DFT results

tetragonal VLi2F6 in P42/mnm by r2SCAN+U => total magnetic moment per atom 0.11 μB per atom